DFT results

We ran GFN1-xTB (tight binding) on Ni₂CoPtSi₄ in Pm (remark: doubtful: it relaxed to a cell whose proportions differ from the given one's by over 8%) and found that its cell volume is 111.4 Å³ and its number of atoms in the cell is 8.
We ran PET-OMAD-S (machine-learned potential) on ZnGaAlSe3Te in P1 and found that its unit cell volume is 175.9 Å³ and its number of formula units Z is 1.
We ran hybrid DFT (HSE06) on BCN in P3m1 and found that its cell volume V (12 atoms) is 69.12 Å³ and its volume per atom is 5.760 Å³.
When hafnium titanate (HfTiO₄) in Pc is calculated with DFT (PBEsol), the volume of the unit cell (12 atoms) is 126.4 Å³.
We ran LDA+U on WMo₂O₉ in Cmmm and found that its volume of the conventional unit cell (Z = 2) is 352.6 Å³.
When ZnCd₃Te₃S in Pmm2 is calculated with Stillinger-Weber (force field), the unit cell volume (8 atoms) is 239.7 Å³.
When Cr₂Y₂Si₃ in C2/m is calculated with PET-OMat-S (machine-learned potential), the volume of the unit cell (14 atoms) is 265.4 Å³ and the volume per atom is 18.95 Å³.
We ran DFT (PBEsol) on AlGaAs₂ in Pmn2₁ and found that its cell volume V is 182.5 Å³ and its number of formula units Z is 2.
We ran DFT (r2SCAN) on Al₄Ni₂Co in P4/mmm and found that its cell volume is 91.49 Å³ and its number of atoms in the cell is 7.
When In₃PAsSb in Imm2 is calculated with DFT (PBE), the unit-cell volume (Z = 2) is 365.2 Å³.
When HfCo3B2 in P6/mmm is calculated with SevenNet-l3i5 (machine-learned potential), the cell volume is 61.53 Å³, the number of atoms in the cell is 6 and the volume per atom is 10.26 Å³.
We ran hybrid DFT (HSE06) on Mg₂P₂Se₆ in R3̄ and found that its unit-cell volume (hexagonal axes) is 807.9 Å³ and its number of formula units Z is 3.
We ran GFN1-xTB (tight binding) on Ti₃NbO₈ in C2/m and found that its unit-cell volume is 226.6 Å³ and its number of atoms in the cell is 24.
When SnAu₅ in R32 is calculated with DFT (PBE), the cell volume (hexagonal axes) is 340.2 Å³, the number of formula units Z is 3 and the volume per atom is 18.90 Å³.
When Hg₃O₂Cl₂ in I2₁3 is calculated with DFT (r2SCAN), the volume of the unit cell (Z = 4) is 657.4 Å³ and the volume per atom is 23.48 Å³.
When 3R-MoS2 in R3m is calculated with r2SCAN+rVV10, the conventional cell volume (hexagonal axes) is 162.3 Å³ and the number of atoms in the cell is 9.